Calculated properties

1. CsCrUO6(OH)·H2O (#14): r2SCAN mean Cs Bader volume 37.2 Å³, mean Cr Bader volume 7.3 Å³, mean U Bader volume 14.3 Å³, mean O Bader volume 17.6 Å³, mean H Bader volume 2.2 Å³